- LaSiTe3 [R-3]: r2SCAN unit cell volume (hexagonal axes) 1138 Å³, number of atoms in the cell 30